PET-OMat-S (machine-learned potential) gives TaC (P63mc) a conventional cell volume (16 atoms) of 226.1 Å³.